Simulation summary

crystal & symmetry & functional & minimum direct energy gap less the fundamental gap with the dielectric-dependent hybrid DD-r²SCANH [eV] \\
\hline
MgSiXe4F14 & I4 & DD-r2SCANH with spin-orbit coupling & 0.03 \\
BaBiS2F & Aem2, No. 39 & DD-r2SCANH with spin-orbit coupling & 0.05 \\